| Crystal | Symmetry | Method | Remark | O₂ release energy [eV per molecule] |
|---|---|---|---|---|
| CuNi₂O₄ | P1̄ | r²SCAN | the crystal is unstable | -1.52 |